Calculations on Cu2Ru (space group I4/mmm, No. 139) with r2SCAN yield a volume of the unit cell (Z = 2) of 73.70 Å³.
Calculations on Mg14YLa (space group P-6m2, No. 187) with r2SCAN yield a unit cell volume (16 atoms) of 398.4 Å³.
Calculations on AlAg4Y (space group F-43m, No. 216) with optB88-vdW yield a volume of the unit cell (24 atoms) of 473.2 Å³.
Calculations on VTaS5 (space group Amm2, No. 38) with PBE yield a cell volume V (Z = 2) of 336.6 Å³.
With r²SCAN+D3(BJ), we obtain for S (space group Pnnm) a volume of the conventional unit cell (24 atoms) of 612.9 Å³.
With r2SCAN, we obtain for Bi2Ag5O6 (space group P-31m, No. 162) a volume of the unit cell of 206.4 Å³ and a number of atoms in the cell of 13.
With MACE-MPA-0 (machine-learned potential), we obtain for SnInBa2As (space group P2_1/m, No. 11) a cell volume (Z = 2) of 386.8 Å³.
Calculations on ZnPd3Ag2 (space group P4/mmm, No. 123) with PET-OMat-S (machine-learned potential) yield a volume of the unit cell of 95.11 Å³ and a number of atoms in the cell of 6.